First-principles data

| Compound | Symmetry | Method | Vibrational free energy (50 K) [meV/atom] | Vibrational free energy (100 K) [meV/atom] | Vibrational free energy (200 K) [meV/atom] | Vibrational free energy (298 K) [meV/atom] | Vibrational free energy (600 K) [meV/atom] | Vibrational free energy (1000 K) [meV/atom] |
|---|---|---|---|---|---|---|---|---|
| V4MgO10 | P-1 | r2SCAN+U | 77 | 76 | 69 | 56 | -20 | -174 |